Computed values

According to r2SCAN+rVV10, the potassium (110)/MgMoN2 (10-12) interface (remark: this method failed a lab check: work of separation) has a work of separation of 0.918 J/m².
According to r2SCAN+rVV10, the lithium fluoride (100)/YNiBi (100) interface has a work of separation of 0.456 J/m², a minimum interfacial distance of 2.03 Å and a potential step due to the interface dipole of -1.26 eV.
According to r2SCAN+rVV10, the magnesium oxide (100)/indium nitride (11-20) interface has a work of separation of 0.86 J/m², a minimum distance across the interface of 2.25 Å and an interface dipole barrier of -0.59 eV.
According to r2SCAN+rVV10, the Co2MnSi (111)/CaMg2As2 (0001) interface (remark: this method failed a lab check: work of separation) has a work of separation of 1.98 J/m².
According to r2SCAN+rVV10, the PtSb (10-11)/SiC2N4 (100) interface (remark: this method failed a lab check: work of separation) has a work of separation of 0.83 J/m².
At the r2SCAN+rVV10 level, the strontium telluride (100)/monoclinic zirconia (11-1) interface shows a work of separation of 0.611 J/m², a minimum interfacial distance of 2.44 Å and a potential step due to the interface dipole of -0.273 eV.
According to r2SCAN+rVV10, R32 Ni3S2(10-11) on Cmc21 K2S3(100) (remark: this method failed a lab check: work of separation) has a work of separation of 0.65 J/m².
At the r2SCAN+rVV10 level, the rhombohedral alumina (0001)/lead sulfide (111) interface shows a work of separation of 0.929 J/m², a minimum interfacial distance of 2.28 Å and a potential step due to the interface dipole of 0.0124 eV.
At the r2SCAN+rVV10 level, a lead (001)/N-terminated Ti3AlN (001) stack shows a work of separation of 1.43 J/m², a W_adh (upper limit 2 × metal surface energy) of 0.93 J/m², an equilibrium wetting angle θ_eq of 0 deg and a separation between the metal and substrate slabs of 2.23 Å.
At the r2SCAN+rVV10 level, the ruthenium diphosphide (010)/ScAl3C3 (0001) interface shows a work of separation of 1.40 J/m² and a minimum interfacial distance of 2.66 Å.
At the r2SCAN+rVV10 level, the CdZnTe2 (100) [zincblende (110)]/lanthanum zirconate (110) interface shows a work of separation of 0.44 J/m², a minimum interfacial distance of 1.93 Å and a potential step due to the interface dipole of 1.19 eV.
According to r2SCAN+rVV10, the thulium oxide (110)/cubic zirconia (110) interface has a work of separation of 3.36 J/m², a minimum interfacial distance of 2.09 Å and a potential step due to the interface dipole of -0.73 eV.
At the r2SCAN+rVV10 level, the sodium bifluoride (01-12)/zinc gallate (110) interface shows a work of separation of 0.637 J/m², a minimum interfacial distance of 2.02 Å and a potential step due to the interface dipole of -1.23 eV.
At the r2SCAN+rVV10 level, a molybdenum (110)/disilicon dinitride oxide (010) stack (remark: this method failed its lab check) shows a work of separation of 2.79 J/m², a W_adh (upper limit 2 × metal surface energy) of 2.79 J/m² and an equilibrium wetting angle θ_eq of 100 deg.
According to r2SCAN+rVV10, the magnesium hydride (110)/LuNiSb (110) interface has a work of separation of 1.53 J/m², a minimum interfacial distance of 1.60 Å and a potential step due to the interface dipole of -0.11 eV.
At the r2SCAN+rVV10 level, the phosphorus pentoxide (100)/zinc diphosphide (001) interface shows a work of separation of 0.161 J/m², a minimum interfacial distance of 2.23 Å and a potential step due to the interface dipole of -0.265 eV.
At the r2SCAN+rVV10 level, a rhodium (001)/polar orthorhombic hafnia-type hafnium oxide (100) stack (remark: this method failed a lab check: a work of adhesion's change between two substrates) shows a work of separation of 1.88 J/m², a W_adh (upper limit 2 × metal surface energy) of 1.88 J/m² and an equilibrium wetting angle θ_eq of 113 deg.
According to r2SCAN+rVV10, the distrontium germanide (010)/SrSi6N8 (010) interface has a work of separation of 1.57 J/m², a minimum interfacial distance of 2.03 Å and a potential step due to the interface dipole of -1.90 eV.
According to r2SCAN+rVV10, the tantalum diboride (10-12)/Y3TaO7 (110) interface (remark: this method failed a lab check: work of separation) has a work of separation of 2.23 J/m².
At the r2SCAN+rVV10 level, the LuPd (110)/aluminum nitride (10-10) interface (remark: this method failed a lab check: work of separation) shows a work of separation of 2.10 J/m².
According to r2SCAN+rVV10, the lutetium tantalate (010)/SrZn2As2 (0001) interface has a work of separation of 0.61 J/m², a minimum interfacial distance of 2.12 Å and a potential step due to the interface dipole of -0.58 eV.
According to r2SCAN+rVV10, Pm-3m CoAl(110) on Pnma Bi2S3(100) (remark: this method failed a lab check: work of separation) has a work of separation of 1.25 J/m².
According to r2SCAN+rVV10, the indium (001)/V3B4 (001) interface, coincidence cell 2 has a work of separation of 3.25 J/m², a minimum interfacial distance of 2.67 Å and a contact potential V_c of 0.0350 eV.
At the r2SCAN+rVV10 level, the lead selenide (100)/silver chloride (100) interface shows a work of separation of 0.572 J/m², a minimum interfacial distance of 2.87 Å and a potential step due to the interface dipole of -0.810 eV.
According to r2SCAN+rVV10, the aluminum antimonide (110)/Gd3NbO7 (100) interface has a work of separation of 1.48 J/m², a minimum interfacial distance of 1.74 Å and a potential step due to the interface dipole of 3.90 eV.
According to r2SCAN+rVV10, the Pd5B2 (100)/aluminum antimonide (110) interface (remark: this method failed a lab check: work of separation) has a work of separation of 2.30 J/m².
At the r2SCAN+rVV10 level, the strontium metatantalate (100)/zinc germanium arsenide (110) interface, coincidence cell 2 shows a work of separation of 0.840 J/m², a minimum interfacial distance of 1.95 Å and a potential step due to the interface dipole of -1.70 eV.
According to r2SCAN+rVV10, the yttrium chromite (110)/titanium dioxide (101) [P4_2/mnm] interface has a work of separation of 1.93 J/m², a minimum interfacial distance of 1.89 Å and a potential step due to the interface dipole of -0.871 eV.
According to r2SCAN+rVV10, an AgMg (110)/Mg-terminated magnesium diboride (0001) stack has a work of separation of 2.02 J/m², a W_adh (upper limit 2 × metal surface energy) of 2.02 J/m², an equilibrium wetting angle θ_eq of 31 deg and a separation between the metal and substrate slabs of 2.47 Å.
At the r2SCAN+rVV10 level, P42/mnm SnO2(101) on R-3m Sr3V2O8(0001) shows a work of separation of 1.25 J/m², a minimum interfacial distance of 2.09 Å and a potential step due to the interface dipole of 4.33 eV.
According to r2SCAN+rVV10, P63/mmc Mg(0001) on Pnma SrRuO3(100) has a work of separation of 2.55 J/m², a minimum interfacial distance of 1.93 Å and a contact potential V_c of -1.07 eV.
At the r2SCAN+rVV10 level, the Ba2ZrS4 (001)/YCuO2 (10-10) interface shows a work of separation of 0.59 J/m², a minimum interfacial distance of 2.68 Å and a potential step due to the interface dipole of -0.65 eV.